{"compound": "La₃Cu", "space_group": "Pnma", "system": "Sr-for-La substitution (15-fold site), substitution level 1/24", "method": "PET-OMAD-S (machine-learned potential)", "ΔE_sub [eV]": 0.67}
{"compound": "wurtzite MgSe", "space_group": "P6₃mc", "system": "Ag-for-Mg substitution, substitution level 1/24", "method": "HSE06", "ΔE_sub [eV]": 3.74}
{"compound": "BaCuBi", "space_group": "P6̄m2", "system": "Ag-for-Cu substitution, substitution level 1/8", "method": "vdW-DF2", "remark": "doubtful: it includes the strain energy of another functional's geometry", "ΔE_sub [eV]": -0.21}
{"compound": "Y₂Ir₃Si₅", "space_group": "C2/c", "system": "Ga-for-Si substitution (site 3 of 3), substitution level 1/20", "method": "r2SCAN", "ΔE_sub [eV]": 0.54}
{"compound": "Cd₂SSe", "space_group": "P1̄", "system": "Cl-for-S substitution (site 1 of 2), substitution level 1/9", "method": "SevenNet-0 (machine-learned potential)", "remark": "doubtful", "ΔE_sub [eV]": -0.81}
{"compound": "BaAs₂P", "space_group": "C2/m", "system": "S-for-P substitution, substitution level 1/8", "method": "HSE06", "ΔE_sub [eV]": 1.12}
{"compound": "MgO", "system": "Hf-for-Mg substitution, substitution level 1/27", "method": "r2SCAN+D3(BJ)-ATM", "ΔE_sub [eV]": 5.07}
{"compound": "K₂LiSb", "space_group": "Cmcm", "system": "Co-for-Li substitution, substitution level 1/8", "method": "PBEsol", "ΔE_sub [eV]": 2.16}